Simulation summary

Task: estimate the PET-OMAD-S+D3(BJ) (machine-learned potential) result for cubic LiTiPdGa (F-43m).
Answer: cell volume (16 atoms) 213.9 Å³

Task: estimate the Stillinger-Weber (force field) result for tetragonal Zn₂SSe (I-42d).
Answer: cell volume 343.7 Å³ and number of formula units Z 4

Task: estimate the r²SCAN+rVV10 result for rhombohedral LiO₂ (R-3m).
Answer: cell volume (hexagonal axes, Z = 3) 79.92 Å³

Task: estimate the r2SCAN meta-GGA result for PtF2 (Pbca).
Answer: cell volume 159.8 Å³ and number of formula units Z 4

Task: estimate the vdW-DF-cx result for γ-TiCu (P4/nmm).
Answer: cell volume 55.55 Å³ and number of atoms in the cell 4

Q: What does r2SCAN meta-GGA give for orthorhombic Na₂Mg₄Hg₅ (Ibam)?
A: The cell volume is 1002 Å³, the number of atoms in the cell is 44 and the volume per atom is 22.78 Å³.

Q: What does DFT (PBEsol) give for NiPt3Si8 (Pm-3m)?
A: The cell volume (12 atoms) is 182.7 Å³.

Q: What does HSE06 hybrid DFT give for monoclinic Zr₂Au₄Ga₃ (C2/m)?
A: The cell volume is 327.9 Å³ and the number of formula units Z is 2.

Task: estimate the r2SCAN meta-GGA result for trigonal Zr₃Pd₄In₂ (P-3m1).
Answer: cell volume 165.1 Å³ and number of atoms in the cell 9

Q: What does PET-OMat-S (machine-learned potential) give for orthorhombic CoNiB₂ (Pmn2₁)?
A: The cell volume (Z = 2) is 63.08 Å³ and the volume per atom is 7.885 Å³.

Task: estimate the DFT (PBEsol) result for Ga4As3N (P-43m).
Answer: cell volume (8 atoms) 154.9 Å³ and volume per atom 19.37 Å³

Q: What does r2SCAN meta-GGA give for rhombohedral ScTa₂Co₉ (R-3m)?
A: The cell volume (hexagonal axes, 36 atoms) is 460.1 Å³.

Task: estimate the r2SCAN meta-GGA result for Mn5Fe5Si6 (Amm2).
Answer: cell volume 384.6 Å³ and number of atoms in the cell 32

Task: estimate the r2SCAN meta-GGA result for hexagonal Tm₂Ir₉B₆ (P6/mmm).
Answer: cell volume (Z = 1) 232.2 Å³

Task: estimate the MACE-MPA-0 (machine-learned potential) result for hexagonal KZn₄PO₃ (P-6m2).
Answer: cell volume (Z = 1) 147.9 Å³ and volume per atom 16.43 Å³

Q: What does r2SCAN meta-GGA give for Sc3Cu4 (I4/mmm)?
A: The cell volume (Z = 2) is 227.6 Å³.

Q: What does DFT (PBEsol) give for BaAg2HfSeS3 (P1)?
A: The cell volume (8 atoms) is 197.5 Å³.

Task: estimate the DFT (PBEsol) result for cubic Y₃TiN (Pm-3m) (remark: doubtful).
Answer: cell volume 109.0 Å³ and number of formula units Z 1

Task: estimate the r2SCAN meta-GGA result for tetragonal CdSc₂O₂ (I4/mmm).
Answer: cell volume 153.8 Å³ and number of atoms in the cell 10

Task: estimate the DFT-LDA result for orthorhombic BaS₃ (Aea2).
Answer: cell volume 416.3 Å³ and number of atoms in the cell 16

Task: estimate the r²SCAN+rVV10 result for Sc3Se3S (C2/c).
Answer: cell volume (56 atoms) 1215 Å³ and volume per atom 21.70 Å³

Q: What does revPBE give for orthorhombic Cs₄Ge(P₂Se₆)₂ (Pca2₁) (remark: it relaxed far from the starting structure)?
A: The cell volume is 3496 Å³ and the number of atoms in the cell is 84.

Q: What does MACE-MPA-0 (machine-learned potential) give for rhombohedral Hf₂Zr₂V₃Fe₃W₂ (R3m)?
A: The cell volume (hexagonal axes, Z = 6) is 1170 Å³.

Q: What does r2SCAN meta-GGA give for tetragonal Cs₂GeI₄ (I4/mmm)?
A: The cell volume (14 atoms) is 668.1 Å³ and the volume per atom is 47.72 Å³.

Task: estimate the r2SCAN meta-GGA result for tetragonal BeAg₂Cl₄ (I-42m).
Answer: cell volume (14 atoms) 361.0 Å³

Q: What does DFT (PBEsol) give for tetragonal ScHfCu₄ (P4/mmm)?
A: The cell volume is 87.42 Å³ and the number of formula units Z is 1.

Task: estimate the DFT (PBEsol) result for monoclinic YScTaNbO₈ (P2).
Answer: cell volume (Z = 1) 143.6 Å³

Task: estimate the r2SCAN meta-GGA result for trigonal GeSi₃C₃Sn (P3m1).
Answer: cell volume 112.4 Å³ and number of atoms in the cell 8

Q: What does r²SCAN+rVV10 give for orthorhombic Ba₂OCl₂ (Ibam)?
A: The cell volume is 568.0 Å³ and the number of formula units Z is 4.

Q: What does r2SCAN meta-GGA give for monoclinic MgRhSn₂ (C2/m)?
A: The cell volume (Z = 4) is 349.4 Å³ and the volume per atom is 21.84 Å³.

Q: What does EAM (force field) give for orthorhombic Ni₃Ag₅ (Cmmm)?
A: The cell volume is 243.7 Å³ and the number of formula units Z is 2.

Task: estimate the DFT-LDA result for Heusler MnCo2Ti (Fm-3m).
Answer: cell volume 182.9 Å³ and number of atoms in the cell 16